[PBEsol] 3C-SiC: volume of the conventional unit cell (8 atoms) = 83.34 Å³
[r2SCAN] Ir3Cu2 (space group R-3m): unit-cell volume (hexagonal axes) = 200.1 Å³, number of formula units Z = 3